First-principles data

PBEsol+SOC gives GdInO3 [#167] (remark: another spin order may be lower) a net moment of 6.95 μB/formula unit.
DFT (r2SCAN) gives CaTiO3 [R-3] a total magnetic moment of 0.00 μB per formula unit.
hybrid DFT (HSE06) predicts that Ca2CrSbO6 [#12] (remark: another spin order may be lower) has a magnetic moment per formula unit of 3.0 μB.
DFT-PBEsol gives MnTiO3 [#74] (remark: not the ground state) a net moment of 5.0 μB/formula unit.
DFT (r2SCAN) predicts that Mn3Fe9Rh [#1] has a net magnetic moment of 28.55 μB per formula unit.
DFT (r2SCAN) gives ScNbC2 [#166] a magnetic moment per formula unit of 0.00 μB.
hybrid DFT (HSE06) predicts that Ra2PbMoO6 [#12] has a net magnetic moment of 0.00 μB per formula unit.
DFT (r2SCAN) gives Y2PS [#166] a M_tot per f.u. of 0.00 μB.
r2SCAN+U gives La5Mo4O16 [P1] a net magnetic moment of 3.0 μB per formula unit.
DFT (r2SCAN) predicts that BaSi8 [#166] has a total magnetic moment of 0.00 μB per formula unit.
rev-vdW-DF2 predicts that CoAg [P3m1] (remark: another spin order may be lower) has a magnetic moment per formula unit of 1.69 μB.
r2SCAN+rVV10 gives HfMoAs4 [#8] a magnetic moment of 0.00 μB/formula unit.
DFT (r2SCAN) predicts that SrCa(O2)2 [#12] has a magnetic moment of 0.00 μB per formula unit.
r2SCAN+U predicts that La2ZnNiO6 [P21/c] has a net magnetic moment of 0.00 μB/formula unit.
r2SCAN+rVV10 predicts that Y5AsTe4 [#139] has a total magnetic moment of 0.00 μB/formula unit.
DFT (r2SCAN) gives NdGa2Sb [#123] (remark: another spin order may be lower) a net moment of 3.23 μB/formula unit.